ZB GaAs, silicon–magnesium complex (SiGa–MgGa) by hybrid DFT (HSE06) → binding energy (positive if they attract) (Fermi level at the valence band's top) 0.32 eV, binding energy (positive if they attract) (Fermi level at mid-gap) 0.32 eV, binding energy (positive if they attract) (Fermi level at the conduction band's bottom) 0.32 eV, binding energy (positive if they attract) (between neutral defects) 1.67 eV
Na2LiAu3C6 in R32 by hybrid DFT (HSE06) (remark: doubtful: two programs disagree under PBEsol) → reflectance at 589 nm 11.67 %, extinction coefficient at 589 nm 0.000
Cd3 Hg1 Se1 Te3 in Cm by Stillinger-Weber (force field) → bulk modulus 45 GPa
olivine-type Mg2GeSe4, antimony dopant on a germanium site (SbGe) by hybrid DFT (HSE06) → transition level above valence band (+1/0) 1.55 eV, transition level below conduction band (+1/0) 0.88 eV, transition level above valence band (0/-1) 1.77 eV, transition level below conduction band (0/-1) 0.65 eV
C15H14O7 in P2_1 by r2SCAN+rVV10 → electron mass (along b) 7.5 m_e
AgBi2TeO8 in C2/m by DFT (r2SCAN) → electrons per atom (filled shells, Te 5s) 0.7, band centre from the Fermi level (filled shells, Te 5s) -10.55 eV, electrons per atom (filled shells, Te 5p) 1.3, band centre from the Fermi level (filled shells, Te 5p) -6.32 eV, electrons per atom (filled shells, O 2p) 5.0, band centre from the Fermi level (filled shells, O 2p) -3.48 eV
Nb1 O8 Rh1 Sr4 in Cmmm by r2SCAN + SOC → undoped conductivity over relaxation time (a, 900 K) 0.00062 ×10¹⁸ per Ω m s, undoped conductivity over relaxation time (b, 900 K) 1.8e-05 ×10¹⁸ per Ω m s, undoped conductivity over relaxation time (c, 900 K) 0.00061 ×10¹⁸ per Ω m s
Mn2 Te5 Y2 in Immm by r2SCAN+rVV10 → formation energy -1.12 eV per atom
Ge1 In4 S3 in Pmmn, (1 0 0) surface, 8.3 Å thick film by hybrid DFT (HSE06) → work function 3.93 eV
Ba1 Pd1 Y3 in Pm-3m by DFT-PBEsol → density of states within about 0.2 eV of the Fermi level 1.446 states/eV per atom, shear modulus (Hill average) 20.63 GPa, Young's modulus (Hill average) 53.72 GPa, elastic constant C11 80.28 GPa, elastic constant C12 27.71 GPa, elastic constant C44 17.53 GPa
Zr3TiC2Se2 in P3m1 by DFT (r2SCAN) → interband ε2 (3 eV) 8.7, interband ε2 (5 eV) 11
Er2Si2O7 in C2/m, electrons by hybrid DFT (HSE06) → Seebeck coefficient at 300 K (doping 1e+18 per cm³) -401 μV/K, Seebeck coefficient at 300 K (doping 1e+19 per cm³) -211 μV/K, Seebeck coefficient at 300 K (doping 1e+20 per cm³) -68 μV/K
Cu1 Ir1 Mg2 in P4/mmm by DFT (r2SCAN) → states at Fermi level with spin-orbit coupling 0.32 per eV per atom, cohesive energy with spin-orbit coupling 3.67 eV/atom
Cs1 Na2 P1 Se4 in I-42m by r2SCAN+rVV10 → electron mass (in the ab plane) 0.87 m_e, electron mass (along c) 0.57 m_e
Mo2 S3 in P2_1/m, biaxially strained by +2.25% in the (001) plane, cell otherwise fixed by GFN1-xTB (tight binding) (remark: doubtful: it relaxed to a cell whose proportions differ from the given one's by over 8%) → density of states within about 0.2 eV of the Fermi level 0.279 states/eV per atom, energy relative to the unstrained cell 10.38 meV/atom, mean in-plane stress, positive in tension 3.718 GPa
Ca1 Cs1 F6 Rh1 in Imma by DFT (r2SCAN) → volume 18.0 Å³ per atom